Simulation summary

Crystal; Space group; Case; Theory; Result
SrFeCoP2; #119; -; r2SCAN meta-GGA; "energy above hull 15 meV/atom; cohesive energy 4.39 eV/atom; states at Fermi level 0.36 per eV per atom; unenhanced Sommerfeld coefficient 4.25 mJ/(mol K²); density 5.38 g/cm³"
Sc12Ni6Pd; #204; -; r2SCAN meta-GGA; "energy above hull 50 meV/atom; cohesive energy 4.59 eV/atom; states at Fermi level 0.90 per eV per atom; unenhanced Sommerfeld coefficient 40.5 mJ/(mol K²); density 4.66 g/cm³"
La4NiPdN4; #65; -; PBEsol+DMFT; electronic heat capacity coefficient γ 0.71 mJ/(mol K²)
Zr6Cr3Ir2Pt; #65; -; PBEsol+DMFT; electronic heat capacity coefficient γ 41.42 mJ/(mol K²)
LaGa2; #191; -; r2SCAN meta-GGA; "vibrational entropy (50 K) 17.1 J/(mol K); vibrational entropy (100 K) 48.3 J/(mol K); vibrational entropy (200 K) 92.4 J/(mol K); vibrational entropy (298 K) 120.6 J/(mol K); vibrational entropy (600 K) 171.9 J/(mol K); vibrational entropy (1000 K) 209.7 J/(mol K)"
Hf2MnCo3; #166; -1% (0001) biaxial strain; PBEsol+DMFT; electronic heat capacity coefficient γ 47.646 mJ/(mol K²)
La2PdCu3Sn4; P-4m2; -; r2SCAN meta-GGA; "energy above hull 13 meV/atom; cohesive energy 4.25 eV/atom; states at Fermi level 0.43 per eV per atom; unenhanced Sommerfeld coefficient 10.0 mJ/(mol K²); density 7.99 g/cm³; formation energy with spin-orbit coupling -0.581 eV/atom"
Ti5Ni4Ru; #123; -; r2SCAN meta-GGA; "energy above hull 64 meV/atom; cohesive energy 5.26 eV/atom; states at Fermi level 1.08 per eV per atom; unenhanced Sommerfeld coefficient 25.6 mJ/(mol K²); density 7.04 g/cm³"
NbSb3O8; #7; -; r2SCAN meta-GGA; "isochoric heat capacity (50 K) 38 J/(mol K); isochoric heat capacity (100 K) 98 J/(mol K); isochoric heat capacity (200 K) 185 J/(mol K); isochoric heat capacity (298 K) 230 J/(mol K); isochoric heat capacity (600 K) 277 J/(mol K); isochoric heat capacity (1000 K) 290 J/(mol K)"
Ru2I5Br; Amm2; -; r2SCAN+rVV10; "energy above hull 6 meV/atom; cohesive energy 2.95 eV/atom; states at Fermi level 0.15 per eV per atom; unenhanced Sommerfeld coefficient 2.88 mJ/(mol K²); density 5.95 g/cm³; formation energy with spin-orbit coupling -0.176 eV/atom"
RbAuAl2Te4; #15; temperature: 300; self-consistent phonons (a learned potential corrected by r2SCAN, on DFT's structure as the potential relaxed it when warm); "vibrational entropy at 300 K by SCPH in a potential corrected to r2SCAN 358.4 J/(mol K); temperature from which it is stable by SCPH in a potential corrected to r2SCAN 0.0 K; anharmonicity σ, without zero-point motion, at 300 K by SCPH in a potential corrected to r2SCAN 0.25"
ScPd2Ga2; #59; -; r2SCAN meta-GGA; "energy above hull 87 meV/atom; cohesive energy 4.31 eV/atom; states at Fermi level 0.51 per eV per atom; unenhanced Sommerfeld coefficient 6.05 mJ/(mol K²); density 7.91 g/cm³"
CsKSiSeS2; #12; -; r2SCAN+rVV10; "isochoric heat capacity (50 K) 60.6 J/(mol K); isochoric heat capacity (100 K) 95.4 J/(mol K); isochoric heat capacity (200 K) 124.2 J/(mol K); isochoric heat capacity (298 K) 135.6 J/(mol K); isochoric heat capacity (600 K) 145.8 J/(mol K); isochoric heat capacity (1000 K) 148.2 J/(mol K)"
Ti2MoCu; #123; -; r2SCAN meta-GGA; "energy above hull 8 meV/atom; cohesive energy 4.85 eV/atom; states at Fermi level 0.91 per eV per atom; unenhanced Sommerfeld coefficient 8.64 mJ/(mol K²); density 7.03 g/cm³"
HfTi2Ga; Cmcm; -; r2SCAN meta-GGA; "energy above hull 40 meV/atom; cohesive energy 4.98 eV/atom; states at Fermi level 0.91 per eV per atom; unenhanced Sommerfeld coefficient 8.56 mJ/(mol K²); density 7.93 g/cm³; formation energy with spin-orbit coupling -0.334 eV/atom"
CaIrO3; R-3; -; r2SCAN meta-GGA; "energy above hull 110 meV/atom; cohesive energy 5.34 eV/atom; states at Fermi level 0.08 per eV per atom; unenhanced Sommerfeld coefficient 0.95 mJ/(mol K²); density 7.37 g/cm³; formation energy with spin-orbit coupling -1.819 eV/atom"
TiMoSi(001) slab; #62; slab thickness = 12.0 Å; PBEsol+DMFT; electronic heat capacity coefficient γ 6.321 mJ/(mol K²)
AgZnGaS3; #8; -; r2SCAN meta-GGA; "volume at 300 K 21.05 Å³/atom; density at 300 K 4.46 g/cm³; static bulk modulus 71 GPa; bulk modulus at 0 K 70 GPa; bulk modulus at 300 K 69 GPa; heat capacity at constant pressure at 300 K 136.8 J/(mol K)"
ZrAsH; #187; -; r2SCAN meta-GGA; "energy above hull 0.0 meV/atom; cohesive energy 4.70 eV/atom; states at Fermi level 0.003 per eV per atom; unenhanced Sommerfeld coefficient 0.018 mJ/(mol K²); density 6.65 g/cm³"
Ca2ZnIn; P4/mmm; -; r2SCAN meta-GGA; "energy above hull 30 meV/atom; cohesive energy 2.42 eV/atom; states at Fermi level 0.51 per eV per atom; unenhanced Sommerfeld coefficient 4.84 mJ/(mol K²); density 4.11 g/cm³"
Pt2AuSn4; #166; -; r2SCAN meta-GGA; "energy above hull 0.0 meV/atom; cohesive energy 4.39 eV/atom; states at Fermi level 0.31 per eV per atom; unenhanced Sommerfeld coefficient 5.04 mJ/(mol K²); density 11.42 g/cm³; formation energy with spin-orbit coupling -0.397 eV/atom"
BaGaSn; #187; -; r2SCAN meta-GGA; "energy above hull 28 meV/atom; cohesive energy 3.36 eV/atom; states at Fermi level 0.44 per eV per atom; unenhanced Sommerfeld coefficient 3.15 mJ/(mol K²); density 5.67 g/cm³; formation energy with spin-orbit coupling -0.646 eV/atom"
LaMgPtAl; #38; -; r2SCAN meta-GGA; "energy above hull 18 meV/atom; cohesive energy 4.60 eV/atom; states at Fermi level 0.52 per eV per atom; unenhanced Sommerfeld coefficient 4.96 mJ/(mol K²); density 7.28 g/cm³; formation energy with spin-orbit coupling -0.861 eV/atom"
SrPt2ZnSi2; #164; -; r2SCAN meta-GGA; "energy above hull 74 meV/atom; cohesive energy 4.77 eV/atom; states at Fermi level 0.28 per eV per atom; unenhanced Sommerfeld coefficient 3.90 mJ/(mol K²); density 8.90 g/cm³; formation energy with spin-orbit coupling -0.758 eV/atom"